{"compound": "hexagonal V4AgAlC2", "space_group": "P-6m2, No. 187", "method": "PBEsol", "lowest zone-center optical phonon frequency (negative if imaginary) [cm^-1]": 86.50, "phonon-limited in-plane resistivity ρ_ab at 300 K [micro-ohm cm]": 18.45, "e-ph resistivity at 300 K (I ∥ c) [micro-ohm cm]": 59.68, "electron-phonon coupling constant λ": 0.229, "mean free path of electrons at 300 K [nm]": 7.443}
{"compound": "tetragonal Zn4RhNi", "space_group": "I4/mmm, No. 139", "method": "HSE12s", "lowest zone-center optical phonon frequency (negative if imaginary) [cm^-1]": 44.24}
{"compound": "trigonal SrPtSO6", "space_group": "P312, No. 149", "method": "r2SCAN+D3(BJ)-ATM", "lowest zone-center optical phonon frequency (negative if imaginary) [cm^-1]": 129.0, "orientationally averaged electronic relative permittivity ε_r,∞": 4.281, "directionally averaged long-wavelength refractive index": 2.069, "double refraction (n_e − n_o)": -0.466}
{"compound": "monoclinic ordered AgFeSe0.5Te1.5", "space_group": "C2, No. 5", "method": "PBEsol", "remark": "not the ground state", "lowest zone-center optical phonon frequency (negative if imaginary) [cm^-1]": 24.42}
{"compound": "tetragonal ordered BaSe0.75Te0.25", "space_group": "I4/mmm, No. 139", "system": "+1% uniaxial deformation along [110]", "method": "r²SCAN", "lowest zone-center optical phonon frequency (negative if imaginary) [cm^-1]": 48.48, "orientationally averaged electronic relative permittivity ε_r,∞": 4.898, "directionally averaged long-wavelength refractive index": 2.213}
{"compound": "rhombohedral La2ScInO6", "space_group": "R-3, No. 148", "method": "CAM-B3LYP", "lowest zone-center optical phonon frequency (negative if imaginary) [cm^-1]": -73.79}
{"compound": "monoclinic Ba2MgB2O6", "space_group": "C2/m, No. 12", "method": "PBEsol", "lowest zone-center optical phonon frequency (negative if imaginary) [cm^-1]": 53.09, "mean phonon thermal conductivity κ_ph at a temperature of 300 K [W m-1 K-1]": 2.525, "average lattice thermal conductivity of the isotopically pure crystal at 300 K [W m-1 K-1]": 2.544}
{"compound": "monoclinic CuNiGe3O8", "space_group": "Cm, No. 8", "system": "(100) biaxial strain, ε = -1.5%", "method": "HSE06", "lowest zone-center optical phonon frequency (negative if imaginary) [cm^-1]": 159.2}